Computed values

AgPbAsS3 (P2_1/c) | DFT (PBEsol) | cell volume V (24 atoms): 535.6 Å³ | volume per atom: 22.32 Å³